Q: What does r2SCAN give for PtPdTi6 in Pm-3?
A: The magnetisation μ0M is 0.091 T and the Fermi-level spin polarization is 1 %.

Task: estimate the r2SCAN+U+rVV10 result for C2H12F4N2O2V in P2_1.
Answer: magnetisation μ0M 0.064 T

Q: What does r2SCAN+U give for Ce3B2O6Cl3 in P6_3/m?
A: The magnetisation μ0M is 0.16 T.

Q: What does r2SCAN+U give for WKF6 in P-1?
A: The magnetisation μ0M is 0.098 T.

Task: estimate the r2SCAN+rVV10 result for K3AcU2Te6 in C2/m.
Answer: magnetisation μ0M 0.15 T

Task: estimate the r2SCAN result for Ga2Rh4La3Si2 in Immm.
Answer: magnetisation μ0M 0.018 T and Fermi-level spin polarization -10 %

Task: estimate the r2SCAN result for Co4Ni2Pd3 in C2/m.
Answer: magnetisation μ0M 1.07 T and Fermi-level spin polarization -68 %

Task: estimate the r2SCAN+U+rVV10 result for MnRb2I5 in I4mm.
Answer: magnetisation μ0M 0.13 T

Q: What does r2SCAN+U give for Na2TlCeBr6 in R3?
A: The magnetisation μ0M is 0.034 T.

Q: What does r2SCAN+rVV10 give for C11H8FeN4O7 in P-1?
A: The magnetisation μ0M is 0.13 T.

Q: What does r2SCAN+U give for Na2LiNpI6 in R3?
A: The magnetisation μ0M is 0.12 T.

Task: estimate the r2SCAN+U result for FeMgO3 in Pnma.
Answer: magnetisation μ0M 0.98 T and Fermi-level spin polarization 100 %